We ran DFT (r2SCAN) on TlRa2SbO6 (Fm-3m, no. 225) and found that its ε_2^inter(0.5 eV) is 1.5, its ε_2^inter(0.75 eV) is 2.1, its ε_2^inter(1 eV) is 1.8, its ε_2^inter(1.25 eV) is 1.6, its ε_2^inter(1.5 eV) is 1.5 and its ε_2^inter(2 eV) is 1.3. We ran DFT (r2SCAN) on Ni4ZnSb (C2/m) and found that its ε_2^inter(3 eV) is 8.3 and its ε_2^inter(5 eV) is 9.1.